{"compound": "CsNbB2O6", "space_group": "Pmn21, orthorhombic", "method": "revPBE", "volume of the conventional unit cell [Å³]": 323.8, "number of atoms in the cell": 20}
{"compound": "Hf2Zr2NbC3N2", "space_group": "Imm2, orthorhombic", "method": "PET-MAD-S 1.6 (machine-learned potential)", "volume of the conventional unit cell [Å³]": 242.6, "number of formula units Z": 2}
{"compound": "Sn4HfZr3S12", "space_group": "Pm, monoclinic", "method": "PET-OMAD-S (machine-learned potential)", "volume of the conventional unit cell (20 atoms) [Å³]": 460.9, "volume per atom [Å³]": 23.05}
{"compound": "Li2BeO2", "space_group": "Iba2, orthorhombic", "method": "r2SCAN meta-GGA", "volume of the conventional unit cell (20 atoms) [Å³]": 153.2}
{"compound": "KLiZnS2", "space_group": "I-4m2, tetragonal", "method": "PET-OMat-S (machine-learned potential)", "volume of the conventional unit cell [Å³]": 211.2, "number of formula units Z": 2}
{"compound": "CdZn6O7", "space_group": "R3m, rhombohedral", "method": "DFT-LDA", "volume of the conventional unit cell (hexagonal axes) [Å³]": 505.4, "number of atoms in the cell": 42, "volume per atom [Å³]": 12.03}
{"compound": "HfZrS4", "space_group": "C2/m, monoclinic", "method": "PET-OMAD-S+D3(BJ) (machine-learned potential)", "volume of the conventional unit cell [Å³]": 244.2, "number of formula units Z": 2}
{"compound": "ε-iron monosilicide", "space_group": "P213, cubic", "method": "HISS", "volume of the conventional unit cell [Å³]": 82.46, "number of atoms in the cell": 8}
{"compound": "Ge2SiN4", "space_group": "R3m, rhombohedral", "method": "PET-MAD-S 1.6 (machine-learned potential)", "volume of the conventional unit cell (hexagonal axes) [Å³]": 390.5, "number of formula units Z": 6}
{"compound": "SrAuGa6", "space_group": "P4/mmm, tetragonal", "method": "MACE-MPA-0 (machine-learned potential)", "volume of the conventional unit cell [Å³]": 168.5, "number of formula units Z": 1}
{"compound": "KTlAgTaSe4", "space_group": "I222, orthorhombic", "method": "HSE06 hybrid DFT", "volume of the conventional unit cell (16 atoms) [Å³]": 454.8}
{"compound": "Cu2Bi2Cr2O9", "space_group": "P21/c, monoclinic", "method": "PBE+U", "volume of the conventional unit cell [Å³]": 444.6, "number of atoms in the cell": 30}